First-principles data

Calculations on FeB-type manganese monoboride in Pnma with PBEsol+DMFT at 600 K with a fixed double counting yield a magnetic ions' share of the states at the poorer edge of the gap by DMFT, taken as 0 if there is no gap or a wide band sets it of 0.00 % and a mean lasting moment of the Mn atoms by DMFT of 1.31 μB. Calculations on orthorhombic yttrium nickelate (double counting: following, bands: r2scan, kelvin: 600) with r²SCAN+DMFT at 600 K yield a magnetic ions' share of the states at the poorer edge of the gap by DMFT, taken as 0 if there is no gap or a wide band sets it of 9 %. With r²SCAN+DMFT at 600 K with a fixed double counting, we obtain for AlMn₃C in Pm3̄m a magnetic ions' share of the states at the poorer edge of the gap by DMFT, taken as 0 if there is no gap or a wide band sets it of 0.00 % and a mean lasting moment of the Mn atoms by DMFT of 1.64 μB. Calculations on Sn₃Pd₄Co₂Sc₃ in I4/mmm (double counting: fixed, bands: r2scan, kelvin: 600) with r²SCAN+DMFT at 600 K with a fixed double counting yield a magnetic ions' share of the states at the poorer edge of the gap by DMFT, taken as 0 if there is no gap or a wide band sets it of 0.00 %.